tetragonal ZnBe4Te5 (101) surface (No. 119); r2SCAN+rVV10; surface energy: 0.63 J/m2
tetragonal CaZn8 (No. 139); r2SCAN (remark: elastically unstable); density: 6.39 g/cm³
tetragonal CaLi2SiTe4 (No. 121); PET-OMat-S (machine-learned potential); volume: 29.3 Å³/atom
tetragonal TaPd2 (No. 139); HSE06; lowest optical phonon at the zone centre (negative if imaginary): 127.4 cm⁻¹
tetragonal Mg2Zr2Ti (110) surface (No. 139), 6.4 Å film; PBEsol; surface energy: 1.48 J/m2
trigonal Sr9Sn3N2 (No. 164); r2SCAN; plasma frequency: 1.88 eV; rms Fermi velocity: 2.94 ×10⁵ m/s; resistivity times mean free path: 47.0 ×10⁻¹⁶ Ω m²; lowest plasma frequency: 1.76 eV; highest plasma frequency: 1.93 eV; resistivity times mean free path along best axis: 44.0 ×10⁻¹⁶ Ω m²
rhombohedral Nb2W3Mo2 (10-11) surface (No. 166), Nb-terminated, with Mo beneath; r2SCAN; tensile surface stress averaged over directions: 2.8 N/m
Rb2Ni3RhF12 (R-3m); r2SCAN+U; formation energy: -2.34 eV/atom
trigonal Pt3Se4Te2 (No. 156); r2SCAN+D3(BJ); lattice constant a: 3.850 Å; lattice constant c: 15.35 Å; density: 9.742 g/cm³; mean distance to the nearest neighbour: 2.574 Å; shortest distance from Se to its first shell of neighbours: 2.542 Å; longest distance from Se to its first shell of neighbours: 2.568 Å
α-Ce(SO4)2·4H2O, hole carriers; HSE06+SOC (remark: The holes are so heavy that they may hop rather than move in bands, which the calculation assumes); Seebeck coefficient at 600 K (doping 1e+18 per cm³): 827 μV/K; Seebeck coefficient at 600 K (doping 1e+19 per cm³): 629 μV/K; Seebeck coefficient at 600 K (doping 1e+20 per cm³): 430 μV/K; Seebeck coefficient at 600 K (doping 1e+21 per cm³): 232 μV/K
tetragonal HfSiO4 (No. 141), Y(Hf)–B(Si) center; r2SCAN; binding energy (positive if they attract) (B_Si(+1) + Y_Hf(-1) → B_Si–Y_Hf(0)): 0.70 eV; binding energy (positive if they attract) (B_Si(0) + Y_Hf(-1) → B_Si–Y_Hf(-1)): 0.20 eV; binding energy (positive if they attract) (B_Si(-1) + Y_Hf(-1) → B_Si–Y_Hf(-2)): -0.19 eV
triclinic C18H18Cl2N2O2 (No. 2), -1% biaxial strain in the (010) plane; r2SCAN+D3(BJ); mean electron effective mass: 3.42 m_e
monoclinic AgSn2As3 (No. 9), at 600 K; r2SCAN+rVV10; frequency below which heat is carried (50%): 24 cm-1; frequency below which heat is carried (90%): 81 cm-1
tetragonal WNi4 (121) surface (No. 87), no spin; r2SCAN; work function: 5.12 eV
triclinic La4FeGa3O12 (No. 2); r2SCAN+U; volume: 11.9 Å³/atom
K2PbUO6 (Fm-3m); HSE06; calculated least direct gap: 3.17 eV; density: 6.84 g/cm³; energy above competing phases: 25 meV/atom